NaNd₃MnTi₃O₁₂ (P1), (11̄2) slab / r2SCAN+U / energy of adsorption E_ad of H bound to an anion: -0.37 eV